DFT results

Q: What does r2SCAN meta-GGA give for AgCuGa2O4 [P-6m2]?
A: The cell volume (Z = 1) is 91.43 Å³ and the volume per atom is 11.43 Å³.

Task: estimate the r2SCAN meta-GGA result for Y<sub>4</sub>CN [R-3m].
Answer: volume of the conventional unit cell (hexagonal axes) 397.8 Å³, number of formula units Z 3 and volume per atom 22.10 Å³